Calculated properties

Q: What does PET-OMAD-S (machine-learned potential) give for B1 PbSe?
A: The cell volume V (Z = 4) is 227.5 Å³.

Task: estimate the PBEsol result for Rb3PoF [Pm-3m, cubic].
Answer: cell volume V 169.6 Å³ and number of atoms in the cell 5

Task: estimate the r2SCAN result for KBa2InBr6 [R3, rhombohedral].
Answer: cell volume V (hexagonal axes, Z = 3) 1280 Å³

Q: What does r2SCAN give for Ba6HfZr3O14 [Amm2]?
A: The cell volume V is 767.8 Å³ and the number of formula units Z is 2.

Task: estimate the PBE result for Re6InGeC2 [P4/mmm, tetragonal].
Answer: cell volume V (10 atoms) 138.9 Å³

Q: What does PBE give for SrPtAl [P-6m2, hexagonal]?
A: The cell volume V (3 atoms) is 75.42 Å³.

Q: What does PBEsol give for RuNiGe2 [P2_1, monoclinic]?
A: The cell volume V is 106.0 Å³ and the number of atoms in the cell is 8.

Q: What does r2SCAN give for polar LiOsO3?
A: The cell volume V (hexagonal axes) is 293.4 Å³ and the number of formula units Z is 6.

Task: estimate the r²SCAN+rVV10 result for C10H20I2Si2 [P-1].
Answer: cell volume V (Z = 2) 788.1 Å³ and volume per atom 11.59 Å³

Q: What does r2SCAN give for GaMo3S6 [Imm2, orthorhombic]?
A: The cell volume V is 1444 Å³, the number of formula units Z is 8 and the volume per atom is 18.05 Å³.

Task: estimate the PBEsol result for Cs4Na2Li2TeSe3 [Fmm2, orthorhombic].
Answer: cell volume V (48 atoms) 1541 Å³

Q: What does LDA give for Cs2GeF6 [Fm-3m, cubic]?
A: The cell volume V (36 atoms) is 648.8 Å³.